CrTa3(PO4)6 (R3) was studied in r2SCAN+U, where its magnetic moment equals 3.00 μB per formula unit.

Within r2SCAN+U, olivine lithium manganese(II) phosphate is found to have a magnetic moment of 0.00 μB per formula unit.

LaHgAlSe4 (Ama2) was studied in r2SCAN, where its magnetic moment equals 0.00 μB per formula unit.

Within r2SCAN, AgScTi2Te6 (P-31m) is found to have a magnetic moment of 0.00 μB per formula unit.

Within r2SCANh, dimolybdenum trioxide (Mo2O3) (R-3c) is found to have a magnetic moment of 0.00 μB per formula unit.

Zr2Cr3Si4 (P21/c) was studied in r2SCAN, where its magnetic moment equals 0.00 μB per formula unit.

Within HSE06+D3, InAlP2 (I-42d) is found to have a magnetic moment of 0.00 μB per formula unit.

Within r2SCAN+rVV10, V2MoO8 (Pmmn) is found to have a magnetic moment of 0.00 μB per formula unit.

Within PBEsol, dicobalt germanide (Co2Ge) (Pnma) is found to have a magnetic moment of 1.30 μB per formula unit.

lithium hexafluorostannate (Li2SnF6) (C2/m) was studied in PBE, where its magnetic moment equals 0.00 μB per formula unit.

Within PBEsol, KCu2Te2 (I4/mmm) is found to have a magnetic moment of 0.00 μB per formula unit.

HfZr2C (R-3m) was studied in r2SCAN, where its magnetic moment equals 0.00 μB per formula unit.

Within HSE06, Fe2PdPt (I-4m2) (remark: doubtful: this method may have relaxed the cell to another structure than the given one; another spin order may be lower) is found to have a magnetic moment of 7.39 μB per formula unit.

Cu[B(OH)4]Cl (P4/n) was studied in r2SCAN+U, where its magnetic moment equals 0.00 μB per formula unit.

Within r2SCAN, La9Al5S21 (R3) is found to have a magnetic moment of 0.00 μB per formula unit.

Within r2SCAN, TiIr7N16 (P1) is found to have a magnetic moment of 0.00 μB per formula unit.

Within r2SCAN+rVV10, TmBiS3 (P213) (remark: 4f moments left out) is found to have a magnetic moment of 0.00 μB per formula unit.

V3Fe4 (I4/mmm) was studied in mBEEF (remark: doubtful; another spin order may be lower), where its magnetic moment equals 6.14 μB per formula unit.

Within HSE06, Mg49Ge17Bi6Sb4 (F-43m) is found to have a magnetic moment of 0.00 μB per formula unit.

Within r2SCAN, LiMoO3 (P21/c) is found to have a magnetic moment of 0.00 μB per formula unit.

Ti2Nb5Mo4 (C2/m) was studied in r2SCAN, where its magnetic moment equals 0.00 μB per formula unit.

Within r2SCAN+U, Tl2PbNiF6 (Pmmn) is found to have a magnetic moment of 0.00 μB per formula unit.

Ba16CuAl6TaSb8S40 (Cm) was studied in HSEsol, where its magnetic moment equals 0.00 μB per formula unit.

Within r2SCAN+U+rVV10, Cs2HgWCl6 (R-3m) is found to have a magnetic moment of 0.00 μB per formula unit.